## Zr₅Ge₄ (R3, rhombohedral)
r2SCAN results
unit cell volume (hexagonal axes, 81 atoms): 1648 Å³

## YSbSe₄ (P2₁/m, monoclinic)
r2SCAN+rVV10 results
unit cell volume: 322.8 Å³
number of formula units Z: 2

## Sn₆SiC (P3m1, trigonal)
mBEEF results
conventional cell volume: 226.0 Å³
number of atoms in the cell: 8

## Ni₂MnVSb₂ (P4̄m2, tetragonal)
r2SCAN+rVV10 results
cell volume V: 100.4 Å³
number of formula units Z: 1

## Tl5SbSe6 (C2/m)
r2SCAN+rVV10 results
conventional cell volume (Z = 2): 661.0 Å³

## wolframite-type scandium orthotantalate (P2/c, monoclinic)
r2SCAN results
unit cell volume (12 atoms): 139.7 Å³

## Ni₂Pt₃Pd₃Co₄ (P1, triclinic)
EAM (force field) results
volume of the conventional unit cell (12 atoms): 155.4 Å³

## AgNa4Cl5 (Immm)
PET-OMAD-S+D3(BJ) (machine-learned potential) results
cell volume V (Z = 2): 409.5 Å³

## LaCdSrBaTe₄ (P2/m, monoclinic)
SevenNet-0 (machine-learned potential) results
conventional cell volume (Z = 1): 293.3 Å³
volume per atom: 36.66 Å³

## α-SnWO₄
CHGNet 0.3.0 (machine-learned potential) results
unit cell volume (24 atoms): 347.0 Å³

## columbium
LAK results
cell volume V: 38.00 Å³
number of atoms in the cell: 2
volume per atom: 19.00 Å³

## MgCu₂SiS₄ (Pmn2₁, orthorhombic)
optB86b-vdW results
cell volume (16 atoms): 300.0 Å³

## zinc tin nitride (P6̄m2, hexagonal)
rev-vdW-DF2 results
conventional cell volume: 53.91 Å³
number of atoms in the cell: 4

## stannic sulfide (Pna2₁, orthorhombic)
PBEsol results
conventional cell volume: 327.9 Å³
number of formula units Z: 4

## HfNaS₂ (R3̄m, rhombohedral)
r2SCANh results
volume of the conventional unit cell (hexagonal axes): 231.2 Å³
number of formula units Z: 3

## Nb₂TiS₆ (P6₃/mcm, hexagonal)
r2SCAN+rVV10 results
conventional cell volume (Z = 2): 350.1 Å³
volume per atom: 19.45 Å³

## Bi₂Sb₂F₁₅ (P1, triclinic)
HSEsol results
volume of the conventional unit cell: 627.8 Å³
number of formula units Z: 2
volume per atom: 16.52 Å³

## LaPbO (P4/nmm)
rev-vdW-DF2 results
unit cell volume: 144.0 Å³
number of atoms in the cell: 6
volume per atom: 24.00 Å³

## Ca₃As₂P (P6̄2m, hexagonal)
TM results
unit cell volume (Z = 2): 301.4 Å³

## sodium monosulfide (P6₃/mmc, hexagonal)
r2SCAN results
cell volume: 120.6 Å³
number of atoms in the cell: 6

## ScPS4 (P-1)
r2SCAN+rVV10 results
unit cell volume (12 atoms): 263.5 Å³

## ordered BaHg₀.₅Mg₀.₅O₂ (P4/mmm, tetragonal)
PET-OMat-S (machine-learned potential) results
unit cell volume: 155.1 Å³
number of atoms in the cell: 8

## BaCaPt3Cu (R3m)
LDA results
unit cell volume (hexagonal axes): 332.4 Å³
number of formula units Z: 3

## K₄RbCsI₆ (C2/m, monoclinic)
LDA results
unit cell volume: 997.6 Å³
number of formula units Z: 2
volume per atom: 41.57 Å³